First-principles data

With rVV10, we obtain for monoclinic Hf₂TeSe₄S₂ [C2] a unit cell volume of 467.9 Å³ and a number of atoms in the cell of 18.
With r2SCAN+rVV10, we obtain for Co2MnSn [Fm-3m] a unit cell volume of 208.5 Å³ and a number of formula units Z of 4.
With OFR2, we obtain for cubic Y₃FeSb [Pm3̄m] a cell volume of 127.8 Å³ and a number of formula units Z of 1.
Calculations on Cs₂AgInCl₆ double perovskite [Fm3̄m] with revPBE+D3 yield a unit cell volume (Z = 4) of 1186 Å³.
With LDA, we obtain for hexagonal Nb₂AlB₃ [P6/mmm] a unit cell volume (12 atoms) of 126.8 Å³ and a volume per atom of 10.57 Å³.
With SevenNet-l3i5 (machine-learned potential), we obtain for hexagonal ZrMo₆P₄ [P6̄m2] a conventional cell volume of 166.4 Å³ and a number of formula units Z of 1.
Calculations on CdAlS2Cl [P2/m] with WC yield a unit-cell volume of 111.6 Å³ and a number of atoms in the cell of 5.
Calculations on rhombohedral Sc₃Ga₂N₅ [R3̄m] with PET-OMat-S (machine-learned potential) yield a volume of the conventional unit cell (hexagonal axes) of 325.3 Å³ and a number of atoms in the cell of 30.
Calculations on cubic Fe₂CoIr [Fm3̄m] with r2SCAN yield a conventional cell volume (Z = 4) of 203.2 Å³ and a volume per atom of 12.70 Å³.
With LDA, we obtain for 1T-TaTe₂ [P3̄m1] a unit cell volume of 76.42 Å³, a number of formula units Z of 1 and a volume per atom of 25.47 Å³.
With r2SCAN+rVV10, we obtain for orthorhombic Fe₅AsN₄ [Pmm2] a cell volume V (40 atoms) of 463.2 Å³.
With PBE, we obtain for orthorhombic CoMnAs₂ [Pmn2₁] a volume of the conventional unit cell (8 atoms) of 111.2 Å³.